Formula & Symmetry & Method & Result \\
\hline
IrSi$_{64}$ & P$\bar{4}$3m & r2SCAN & convex hull distance ΔE$_{hull}$ 59 meV/atom; atomization energy per atom 4.67 eV per atom; DOS(E$_F$) 0.12 per eV per atom; unenhanced Sommerfeld coefficient γ 18.2 mJ/(mol K²); mass per unit volume 2.55 g/cm³; E$_{form}$ (SOC) 0.032 eV per atom \\
Co$_2$GdB$_2$C & I4/mmm & r2SCAN & convex hull distance ΔE$_{hull}$ 41 meV/atom; atomization energy per atom 5.96 eV per atom; DOS(E$_F$) 0.37 per eV per atom; unenhanced Sommerfeld coefficient γ 5.22 mJ/(mol K²); mass per unit volume 7.85 g/cm³ \\
IrSm$_2$K$_2$O$_7$ & R$\bar{3}$c & r2SCAN & constant-volume heat capacity at 50 K 55 J/(mol K); constant-volume heat capacity at 100 K 125 J/(mol K); constant-volume heat capacity at 200 K 205 J/(mol K); constant-volume heat capacity at 298 K 245 J/(mol K); constant-volume heat capacity at 600 K 283 J/(mol K); constant-volume heat capacity at 1000 K 293 J/(mol K) \\
lead chloride hydroxide (Pb(OH)Cl) & C2/m & r2SCAN+rVV10 & constant-volume heat capacity at 50 K 30.4 J/(mol K); constant-volume heat capacity at 100 K 50.0 J/(mol K); constant-volume heat capacity at 200 K 68.8 J/(mol K); constant-volume heat capacity at 298 K 77.6 J/(mol K); constant-volume heat capacity at 600 K 87.2 J/(mol K); constant-volume heat capacity at 1000 K 90.8 J/(mol K) \\
YCe$_2$Cs$_2$S$_6$ & C2/m & r2SCAN+rVV10 & convex hull distance ΔE$_{hull}$ 16 meV/atom; atomization energy per atom 5.13 eV per atom; DOS(E$_F$) 0.95 per eV per atom; unenhanced Sommerfeld coefficient γ 24.6 mJ/(mol K²); mass per unit volume 3.87 g/cm³ \\
Al$_2$NiPt & Fm$\bar{3}$m & PBEsol+DMFT & Sommerfeld constant 3.816 mJ/(mol K²) \\
C$_4$H$_6$FN$_3$Zn & I$\bar{4}$2d & r2SCAN+rVV10 & constant-volume heat capacity at 50 K 30 J/(mol K); constant-volume heat capacity at 100 K 70 J/(mol K); constant-volume heat capacity at 200 K 123 J/(mol K); constant-volume heat capacity at 298 K 159 J/(mol K); constant-volume heat capacity at 600 K 240 J/(mol K); constant-volume heat capacity at 1000 K 297 J/(mol K) \\
MnCr$_3$Ta$_4$ & P4/mmm & r2SCAN & convex hull distance ΔE$_{hull}$ 64 meV/atom; atomization energy per atom 5.66 eV per atom; DOS(E$_F$) 0.66 per eV per atom; unenhanced Sommerfeld coefficient γ 12.40 mJ/(mol K²); mass per unit volume 13.24 g/cm³; E$_{form}$ (SOC) 0.013 eV per atom \\